1. Sc$_{4}$P$_{3}$N (space group Pm$\bar{3}$m): PET-OMat-S (machine-learned potential) (remark: doubtful: the cell and its end members may not have kept one structure) mixing enthalpy with respect to Fm$\bar{3}$m ScN and Fm$\bar{3}$m ScP 257.9 meV atom⁻¹